Simulation summary

We ran DFT (r2SCAN) on Lu3Mg2CrS8 (space group R-3m) and found that its mean electron effective mass is 1.40 electron masses.